According to r2SCAN, orthorhombic ordered Ta1.5Nb1.5Ru (Immm) has a width of the energy range where the principal components of Re ε differ in sign of 0.00 eV and a ⟨ε2^inter⟩ (800–2500 nm) of 53.
At the r2SCAN level, orthorhombic La4Cu3In (Pmm2) shows a width of the energy range where the principal components of Re ε differ in sign of 0.00 eV and a ⟨ε2^inter⟩ (800–2500 nm) of 41.
At the r2SCAN+U level, tetragonal Mg6ZnCrO8 (P4/mmm) shows a width of the energy range where the principal components of Re ε differ in sign of 0.91 eV and a ⟨ε2^inter⟩ (800–2500 nm) of 1.5.
At the r2SCAN level, trigonal Ta2Nb3Mo4 (P-3m1) shows a width of the energy range where the principal components of Re ε differ in sign of 0.00 eV and a ⟨ε2^inter⟩ (800–2500 nm) of 38.